Simulation summary

At the r²SCAN+rVV10 level, RhSeF (P3m1, No. 156) shows a constant-volume specific heat capacity at 298 K of 0.337 J g⁻¹ K⁻¹.
According to r²SCAN, Sr$_{2}$Pt$_{4}$SnAs$_{3}$ (P$\bar{4}$m2, No. 115) has a principal EFG component V$_{zz}$ at the Sr site of -1.39 ×10²¹ V/m², a Sr quadrupolar asymmetry parameter η$_{Q}$ of 0.65, a magnitude of e²qQ/h at the Sr site of 10.3 MHz, a position of the highest-frequency peak in the strontium NQR spectrum of 1.65 MHz, a principal EFG component V$_{zz}$ at the Sn site of -15.2 ×10²¹ V/m² and a Sn quadrupolar asymmetry parameter η$_{Q}$ of 0.00.
According to r²SCAN+rVV10, PdSnSe$_{3}$ (C2/m, No. 12) (absolute temperature 300 K) has a median free path ℓ of the phonons that carry heat of 32 nm, a median speed of heat-carrying phonons of 1.9 km/s and a thermal-conductivity-weighted median phonon lifetime of 14 ps.
At the r²SCAN level, Ba2Ag5In4 (Fmmm) shows a Fermi-level DOS projected onto Ba 5d orbitals (per eV per Ba atom) of 0.60, a Fermi-level DOS projected onto Ag 4d orbitals (per eV per Ag atom) of 0.041, a Fermi-level DOS projected onto In 5s orbitals (per eV per In atom) of 0.059 and a Fermi-level DOS projected onto In 5p orbitals (per eV per In atom) of 0.53.